Simulation summary

We ran r²SCAN+DMFT at 600 K with a fixed double counting on FePt₃Be₂ (No. 123) and found that its resistivity's change with a tenth of the assumed scattering rate is 28 %, its paramagnet's power factor at 600 K by DMFT is 1.1 μW/(cm K²) and its paramagnet's electronic thermal conductivity at 600 K by DMFT is 15.7 W/(m K).